First-principles data

At the r2SCAN level, MoGaZnO4 (space group P4_322) shows a density of 6.50 g/cm^3 and a cohesion energy of 4.91 eV atom⁻¹. At the r2SCAN level, AlCr2Ti2C3 MAX phase shows a G of 142 GPa, a modulus of elasticity of 339 GPa, a Poisson's ratio of 0.19, a density of 4.96 g/cm^3, a K of 183 GPa and a universal elastic anisotropy index of 0.04. According to r²SCAN+rVV10 with HSE06 band edges, Cl on the Se site in Hg3Se2Cl2 (space group I2_13) (under the most favorable growth conditions for the defect) has a formation energy in the +1 charge state with the Fermi level at the valence band maximum of -1.07 eV and a formation energy in the -1 charge state with the Fermi level at the valence band maximum of 3.12 eV. According to r2SCAN, Ga4Cu3RhSr2 (space group P-4m2) has an unscreened Drude plasma energy of 5.01 eV, a lowest principal unscreened plasma frequency of 3.58 eV, a first (lowest) plasmon energy of 12.71 eV, a localised surface plasmon Q factor (−ε_1/ε_2) for 633 nm light of 1.0, an α_s (opaque sample) of 30 % and a visible light transmission (VLT) through a 10 nm film of 35 %. According to r2SCAN, CuScSi2 (space group Cmcm) has a lightness in the CIE L*a*b* color space of 79, a CIE 1976 a* coordinate of -1, a CIE b* of 1 and a chroma in the CIE L*a*b* colour space of 1. At the r2SCAN level, SrNi2Si2 (space group Cmcm) shows a 450 nm reflectance of 39 %, a 550 nm reflectance of 48 %, a 633 nm reflectance of 51 % and a 650 nm reflectance of 50 %. According to Meep, on r²SCAN, Ga2Zr2Mg (space group P4/mbm) has a dense-line contrast of the mask of 93.6 % and a mask-induced best-focus difference between two pitches of 7.6 nm. According to r2SCAN, a neutral Te vacancy in BaCuTeF (space group P4/nmm) (Te-rich) has a defect formation energy of 2.7 eV. At the r²SCAN+D3(BJ) level, Ta2Fe2Te5Se (space group Pm) shows a formation enthalpy of -0.3 eV atom⁻¹. According to r2SCAN, In6S7 (space group P2_1/m) (temperature: 300) has a lattice contribution to the thermal conductivity at room temperature, maximized over direction (Boltzmann equation, r2SCAN functional) of 1.02 W/m-K, a r2SCAN-BTE orientationally averaged lattice thermal conductivity at room temperature in the isotopically pure limit of 0.67 W/m-K, a relative weight of four-phonon processes in the scattering of heat-conducting phonons at room temperature (r2SCAN Boltzmann transport) of 17.9 %, a phonon mean free path at 50% cumulative lattice thermal conductivity at room temperature (BTE, r2SCAN) of 2.8 nm, a r2SCAN-BTE κ_l ∥ a at room temperature of 0.56 W/m-K and a κ_lat,b (300 K, BTE, r2SCAN) of 1.02 W/m-K. At the r²SCAN+rVV10 with HSE06 band edges level, a H interstitial in Te4O9 (space group R-3) (reservoirs: phases into which the host would decompose) (remark: further charges may be stable) shows a formation energy in the +1 charge state with the Fermi level at the valence band maximum of -1.41 eV and a formation energy in the -1 charge state with the Fermi level at the valence band maximum of 3.72 eV. According to r²SCAN+rVV10, SbS2O8 (space group P-3m1) has a density of states at the Fermi level of 0.18 per eV per atom. According to r²SCAN with HSE06 band edges, Si on the Cu site in CuTb3SiSe7 (space group P6_3) (remark: further charges may be stable) has an emission FWHM at room temperature for electron capture in charge state +2 of 0.29 eV. At the r²SCAN+U+rVV10 level, CrSbO2F6 (space group P-1) shows a mean atomic spin moment of chromium including its induced spin density of 1 μB. According to r²SCAN+rVV10, PuBr2Cl6 (space group C2/c) has a Cl 3p-band center vs. VBM (occupied states) of -2.50 eV. At the r2SCAN level, IrMn2 (space group Cmcm) shows a square root of the a-axis mean-square displacement of Mn at 298 K of 0.066 Å, a square root of the b-axis mean-square displacement of Mn at 298 K of 0.065 Å, an rms displacement of Mn along c at 298 K of 0.070 Å, a square root of the a-axis mean-square displacement of Ir at 298 K of 0.062 Å, a square root of the b-axis mean-square displacement of Ir at 298 K of 0.059 Å and an rms displacement of Ir along c at 298 K of 0.061 Å.